DFT results

Crystal	Symmetry	Theory	Result
Ti2Si3C5	I-4m2	HSE06	unit cell volume 226.6 Å³; number of formula units Z 2; volume per atom 11.33 Å³
nickel oxide	P4_2/mmc	LDA	unit cell volume (Z = 2) 36.91 Å³; volume per atom 9.227 Å³
AlInO3	R32	PBEsol	unit cell volume (hexagonal axes, Z = 6) 317.7 Å³
NaKGe2H6	Pm	PBEsol	unit cell volume 145.1 Å³; number of formula units Z 1
TiZrSi2	Pmn2_1	PBE	unit cell volume 130.9 Å³; number of formula units Z 2
Pb2Mn3H2P4O16	P2_1/c	r2SCAN+U	unit cell volume (Z = 2) 669.1 Å³
AgSrSb	P-6m2	PET-MAD-S 1.6 (machine-learned potential)	unit cell volume 258.9 Å³; number of atoms in the cell 9
MnNi3Cu	C2	r2SCAN	unit cell volume 227.0 Å³; number of atoms in the cell 20